Hg2 O7 Ru2 [Fd-3m, #227]
functional: PBEsol+DMFT at 600 K
magnetic-ion character at the poorer band edge in DMFT, set to 0 if gapless or if a wide band determines the gap: 0.00 %

Co3 In7 [Im-3m, #229], double counting: fixed, bands: r2scan, kelvin: 600
functional: r²SCAN+DMFT at 600 K with a fixed double counting
magnetic-ion character at the poorer band edge in DMFT, set to 0 if gapless or if a wide band determines the gap: 0.00 %

Co1 Cr1 Ru1 Si1 [F-43m, #216], j: 0.5, double counting: fixed, bands: r2scan, kelvin: 600
functional: r²SCAN+DMFT at 600 K with J = 0.5 eV and a fixed double counting
magnetic-ion character at the poorer band edge in DMFT, set to 0 if gapless or if a wide band determines the gap: 0.00 %

L12 Fe3Ni [Pm-3m, #221], double counting: fixed, bands: r2scan, kelvin: 600
functional: r²SCAN+DMFT at 600 K with a fixed double counting
magnetic-ion character at the poorer band edge in DMFT, set to 0 if gapless or if a wide band determines the gap: 0.00 %

Ba1 Nb4 O6 [P4/mmm, #123]
functional: PBEsol+DMFT at 600 K
magnetic-ion character at the poorer band edge in DMFT, set to 0 if gapless or if a wide band determines the gap: 0.00 %

Co1 Pd1 S2 [C2, #5], double counting: fixed, bands: pbesol, kelvin: 600
functional: PBEsol+DMFT at 600 K with a fixed double counting
magnetic-ion character at the poorer band edge in DMFT, set to 0 if gapless or if a wide band determines the gap: 0.00 %

Fe1 Ga6 Li1 Rh4 [C2/m, #12], double counting: fixed, bands: pbesol, kelvin: 600
functional: PBEsol+DMFT at 600 K with a fixed double counting
magnetic-ion character at the poorer band edge in DMFT, set to 0 if gapless or if a wide band determines the gap: 0.00 %

Mn1 Nb8 S8 Ta7 [P4mm, #99], double counting: fixed, bands: pbesol, kelvin: 600
functional: PBEsol+DMFT at 600 K with a fixed double counting
magnetic-ion character at the poorer band edge in DMFT, set to 0 if gapless or if a wide band determines the gap: 0.00 %

Co8 Ir2 Pd9 Sn1 [P4/mmm, #123], double counting: fixed, bands: r2scan, kelvin: 600
functional: r²SCAN+DMFT at 600 K with a fixed double counting
magnetic-ion character at the poorer band edge in DMFT, set to 0 if gapless or if a wide band determines the gap: 0.00 %

Co1 Zn1 [C222_1, #20]
functional: r²SCAN+DMFT at 600 K with a fixed double counting
magnetic-ion character at the poorer band edge in DMFT, set to 0 if gapless or if a wide band determines the gap: 0.00 %

VCrAl [P3m1], double counting: fixed, bands: r2scan, kelvin: 600
functional: r²SCAN+DMFT at 600 K with a fixed double counting
magnetic-ion character at the poorer band edge in DMFT, set to 0 if gapless or if a wide band determines the gap: 0.00 %

Pt1 Tc3 Ti4 [Pmmm, #47]
functional: r²SCAN+DMFT at 600 K with a fixed double counting
magnetic-ion character at the poorer band edge in DMFT, set to 0 if gapless or if a wide band determines the gap: 0.00 %

K4 Mg1 Te9 Ti4 [P3m1, #156], double counting: fixed, kelvin: 600
functional: PBEsol+DMFT at 600 K with a fixed double counting
magnetic-ion character at the poorer band edge in DMFT, set to 0 if gapless or if a wide band determines the gap: 0.00 %

Fe3 Ga1 Sn2 [P6/mmm, #191]
functional: r²SCAN+DMFT at 600 K with a fixed double counting
magnetic-ion character at the poorer band edge in DMFT, set to 0 if gapless or if a wide band determines the gap: 0.00 %

Co1 Mn1 N2 [R-3m, #166]
functional: r²SCAN+DMFT at 600 K
magnetic-ion character at the poorer band edge in DMFT, set to 0 if gapless or if a wide band determines the gap: 0.00 %

Ni2 Pd3 [I4/mmm, #139], double counting: fixed, bands: pbesol, kelvin: 600
functional: PBEsol+DMFT at 600 K with a fixed double counting
magnetic-ion character at the poorer band edge in DMFT, set to 0 if gapless or if a wide band determines the gap: 0.00 %